{"compound": "Ca6SO2Cl6", "space_group": "P-31m, trigonal", "method": "GAM", "remark": "doubtful: it includes the strain energy of another functional's geometry", "mixing enthalpy with respect to P-3m1 Ca2SCl2 and P-3m1 Ca2OCl2 [meV/atom]": 29.76}